First-principles data

LDA predicts that defect chalcopyrite mercury gallium selenide (+3% uniaxial strain along [001]) has a m$_h$* (harmonic average over directions) of 0.217 m_0.